Simulation summary

Nb-In-Sn compound Nb6InSn (space group #200); PET-MAD-S 1.6 (machine-learned potential); unit cell volume (8 atoms): 150.3 Å³
Hf3TiN4 (hafnium titanium nitride) (space group #65); r²SCAN; unit cell volume: 178.2 Å³; number of formula units Z: 2
BaNiF4 (barium nickel fluoride) (space group #36); r²SCAN+D4; conventional cell volume: 344.4 Å³; number of formula units Z: 4
MgRhP (magnesium rhodium phosphide) (space group #62); r²SCAN; unit-cell volume (12 atoms): 176.9 Å³
GeSbSe3 (space group #162); HSE06+D3; conventional cell volume (10 atoms): 253.7 Å³
SnHg2Zn3Se6 (tin mercury zinc selenide) (space group #5); PBEsol; unit cell volume (24 atoms): 505.6 Å³
C12H12S4 (space group P21/c); rVV10; volume of the unit cell: 1126 Å³; number of atoms in the cell: 112
Mg2VN3 (magnesium vanadium nitride) (space group #15); r²SCAN; unit-cell volume: 267.1 Å³; number of formula units Z: 4
ordered InP0.5Sb0.5 (space group #160); PBEsol; unit cell volume (hexagonal axes): 358.3 Å³; number of atoms in the cell: 12; volume per atom: 29.86 Å³
KFePt3O8 (potassium iron platinum oxide) (space group #8); r²SCAN; volume of the unit cell: 314.1 Å³; number of atoms in the cell: 26
Sc-Ni-Ga compound Sc2NiGa (space group #123); PBEsol; cell volume V (Z = 1): 67.04 Å³
SrBaZr2O6 (strontium barium zirconium oxide) (space group #123); PBEsol; unit cell volume (10 atoms): 143.7 Å³
YPbO2Cl (space group #107); r²SCAN; volume of the conventional unit cell (Z = 2): 194.6 Å³
Mn-Ni compound MnNi2 (space group #8); r²SCAN; cell volume (Z = 4): 137.0 Å³
2H-WS2 (space group P63/mmc); GFN1-xTB (tight binding) (remark: doubtful: it relaxed to a cell whose proportions differ from the given one's by over 8%); unit cell volume: 102.5 Å³; number of atoms in the cell: 6
H8Ni3P2O12 (space group #14); CHGNet 0.3.0 (machine-learned potential); volume of the unit cell: 428.6 Å³; number of formula units Z: 2; volume per atom: 8.571 Å³
Y3TiO6 (yttrium titanium oxide) (space group #146); r²SCAN; unit cell volume (hexagonal axes, 30 atoms): 401.4 Å³
Te4AsP3S2 (space group Cm); LDA; unit cell volume: 451.2 Å³; number of atoms in the cell: 20; volume per atom: 22.56 Å³
As4S5 (space group #11); r²SCAN+rVV10; volume of the unit cell (Z = 2): 454.5 Å³
Au4BN2Cl (space group #123); PET-OMat-S (machine-learned potential); unit cell volume: 130.6 Å³; number of atoms in the cell: 8
In2BiSe (indium bismuth selenide) (space group #65); r²SCAN; unit cell volume (Z = 2): 223.8 Å³
CaSiN2 (space group #122); HSE06; unit-cell volume (16 atoms): 191.8 Å³
HfVCo2B6 (hafnium vanadium cobalt boride) (space group #12); PBEsol; volume of the conventional unit cell: 332.4 Å³; number of atoms in the cell: 40; volume per atom: 8.310 Å³
Sr-La-In compound SrLaIn4 (space group #187); r²SCAN; cell volume V: 179.5 Å³; number of atoms in the cell: 6